Computed values

zinc-blende BeTe; MACE-MPA-0+D3(BJ) (machine-learned potential); cell volume 178.5 Å³; number of formula units Z 4; volume per atom 22.32 Å³